| Compound | Space group | Method | Volume of the conventional unit cell [Å³] | Number of formula units Z | Volume per atom [Å³] |
|---|---|---|---|---|---|
| tetragonal Rh3CoGa4 | No. 123 | r²SCAN | 105.1 | 1 | 13.14 |